Compound	Space group	System	Functional	Result	lab value
AlGa6Zn8	No. 148	-	r2SCAN	colour CIELAB (L*) 94; colour CIELAB (a*) 0.00; colour CIELAB (b*) 0.00; colour CIELAB (C*) 1	-
RuTa2Ti	No. 139	-	r2SCAN	nearest neighbours (Ti–Ru) 2.70 Å; nearest neighbours (Ta–Ru) 2.72 Å; nearest neighbours (Ta–Ta) 2.83 Å	-
PSc4SeTe2	No. 10	-	r2SCAN	electrons per atom (filled shells, Te 5p) 4.7; band centre from the Fermi level (filled shells, Te 5p) -3.96 eV; electrons per atom (filled shells, Se 4p) 4.7; band centre from the Fermi level (filled shells, Se 4p) -5.17 eV	-
Al2Au3Cu	No. 12	-	r2SCAN	theoretical band gap 0.00 eV	-
O4Pd3Y(110) surface	No. 223	-	PBEsol	surface energy 1.18 J/m2	-
Tutton salt Cs2Ni(SO4)2·6H2O	-	-	r2SCAN+U shifted to the HSE06 gap	refractive index at long wavelengths 1.52; electronic permittivity 2.32; refractive index at 589 nm 1.53; birefringence at long wavelengths 0.010; birefringence at 589 nm 0.010; Abbe number 82	refractive index = 1.5235 (single crystal, at 434 nm, middle principal value), size of the birefringence = 0.0075 (monoclinic Tutton's salt, single crystal, at 589 nm)
AlBiS	No. 12	on the lattice of InBiS	MS1	theoretical band gap 1.10 eV	-
Al9Rh2	No. 14	-	r2SCAN	highest phonon frequency 448 cm-1; mean phonon frequency 232 cm-1; Debye temperature of the mean phonon frequency 446 K; widest phonon gap 18 cm-1; zero point energy 43.2 meV/atom; isochoric specific heat at 298 K 0.545 J/(g K)	-
Au4CaMg2	No. 139	-	r2SCAN	elastic constant (C11) 143 GPa; elastic constant (C12) 81.0 GPa; elastic constant (C13) 47.1 GPa; elastic constant (C33) 135 GPa; elastic constant (C44) 19.2 GPa; elastic constant (C66) 31.1 GPa	-
Ge3Si(101) surface	No. 115	outermost layer GeSi, subsurface 2 Ge, from the bulk band edges	r2SCAN	surface ionization energy 4.98 eV	-
Lu6SeS4	C2/m	-	r2SCAN	ratio of the second-greatest to the greatest of the three principal plasma energies 0.92; share of sunlight that a flat surface absorbs 41 %; transmittance of daylight through a film 10 nm thick 41 %; plasmonic quality −ε1/ε2 at 633 nm 0.57; reflectance at 633 nm 61 %; contrast of the reflectance between polarisations at 633 nm 12 points	-
Ba2AgZn7	P-4m2	-	r2SCAN	nearest neighbours (Zn–Zn) 2.61 Å; nearest neighbours (Ag–Zn) 2.63 Å; nearest neighbours (Ba–Zn) 3.50 Å	-
cubic CdSe(110)/cubic La2Zr2O7(110)	-	-	r2SCAN+rVV10	work of separation 0.50 J/m²; shortest distance across 2.19 Å; interface dipole 0.90 eV	-
AsGa4InSb4(11-20) surface	No. 160	8.6 Å film	BEEF-vdW	theoretical smallest direct gap 0.816 eV	-
MnSnSe4	P2/m	-	PBEsol+DMFT	largest lasting moment of a d shell in the paramagnet 3.226 μB; largest instantaneous moment of a d shell 3.449 μB	-
HgMg3S4	No. 215	-	r2SCAN with HSE06 band edges	p type limit above valence band 0.45 eV; n type limit below conduction band -0.03 eV	-
BaFe2(PO4)2	P1	-	r2SCAN+U	bulk modulus 75 GPa	-
NbNi2	No. 191	on the lattice of MoNi2	r2SCAN	net moment 0.00 μB/atom	-
HfSn	No. 198	-	r2SCAN	states at Fermi level with spin-orbit coupling 0.85 per eV per atom	-
Na8O3Se	No. 221	-	LDA	elastic Debye temperature 392.6 K	-
NiPtTa	No. 40	-	r2SCAN	elastic constant (C11) 396 GPa; elastic constant (C12) 147 GPa; elastic constant (C13) 169 GPa; elastic constant (C22) 405 GPa; elastic constant (C23) 194 GPa; elastic constant (C33) 434 GPa	-
IrSnY3	No. 63	-	r2SCAN	interband ε2 (0.5 eV) 47; interband ε2 (0.75 eV) 28; interband ε2 (1 eV) 26; interband ε2 (1.25 eV) 29; interband ε2 (1.5 eV) 20; interband ε2 (2 eV) 17	-
Ga6Ir5Ni	No. 10	-	r2SCAN	width of hyperbolic range 0.00 eV; mean interband ε2 from 800 to 2500 nm 31	-
MgO6V2Zn	No. 8	-	r2SCAN+U shifted to the HSE06 gap	refractive index at 589 nm (along b) 1.87; refractive index at 589 nm (at 32° from c) 1.91; refractive index at 589 nm (at 44° from a) 2.03	-